[HSE03+SOC] Nb3Rh (space group Pm-3n): unit cell volume (Z = 2) = 134.8 Å³
[r2SCAN+rVV10] ReTiTe4 (space group No. 59): unit cell volume = 313.7 Å³, number of atoms in the cell = 12
[rev-vdW-DF2] MoTiSnS6 (space group No. 8): unit cell volume (18 atoms) = 355.6 Å³, volume per atom = 19.75 Å³
[PBE] GaNiLa2Sb4 (space group No. 115): unit cell volume = 204.4 Å³, number of formula units Z = 1
[CHGNet 0.3.0 (machine-learned potential)] SnSiS2Se2 (space group No. 5): unit cell volume (12 atoms) = 333.5 Å³
[PBEsol] AlLaO3 (space group No. 140): unit cell volume = 215.6 Å³, number of atoms in the cell = 20, volume per atom = 10.78 Å³
[MACE-MPA-0 (machine-learned potential)] Cd4Te3Se (space group No. 215): unit cell volume = 280.2 Å³, number of formula units Z = 1, volume per atom = 35.02 Å³
[PBEsol] VTi2B2 (space group No. 127): unit cell volume (10 atoms) = 108.4 Å³
[PBEsol] C14 Zn2Ti (space group No. 194): unit cell volume (12 atoms) = 172.8 Å³, volume per atom = 14.40 Å³
[PBEsol] Pd2NiSn (space group P4/mmm): unit cell volume = 58.74 Å³, number of atoms in the cell = 4
[r2SCAN] La3Cu (space group P4/mmm): unit cell volume = 122.2 Å³, number of atoms in the cell = 4
[SCAN+rVV10] α-PbO2: unit cell volume = 163.1 Å³, number of formula units Z = 4
[PBEsol] BiSnSrBaO6 (space group No. 216): unit cell volume = 604.1 Å³, number of formula units Z = 4, volume per atom = 15.10 Å³
[r2SCAN] ZnCuS2 (space group No. 160): unit cell volume (hexagonal axes, Z = 3) = 220.4 Å³
[rigid-ion Morse (force field)] GeSiO4 (space group No. 14): unit cell volume = 106.5 Å³, number of formula units Z = 2
[HSE12] SmAsO4 (space group No. 88): unit cell volume = 293.0 Å³, number of formula units Z = 4
[HSE06] CuCsF3 (space group No. 15): unit cell volume = 387.6 Å³, number of atoms in the cell = 20, volume per atom = 19.38 Å³
[PBEsol] NbZr2HfN4 (space group No. 187): unit cell volume (8 atoms) = 90.58 Å³
[HSE06+D3] NOCl (space group No. 62): unit cell volume = 257.4 Å³, number of atoms in the cell = 12
[HSE06] CdPtSn2O6 (space group Cmmm): unit cell volume (Z = 2) = 250.0 Å³
[LDA] SnZrBa2O6 (space group No. 225): unit cell volume (Z = 4) = 556.4 Å³
[HSE06] monoclinic TaBiBa2O6: unit cell volume = 313.6 Å³, number of formula units Z = 2
[r2SCAN+U+rVV10] Mo3Ga2O12 (space group No. 60): unit cell volume = 1057 Å³, number of formula units Z = 4
[PBEsol] Fe3Ta2La (space group No. 123): unit cell volume = 93.64 Å³, number of formula units Z = 1